crystal	space group	theory	volume [Å³/atom]
VTaCSe2	P3m1	r2SCAN+rVV10	16.1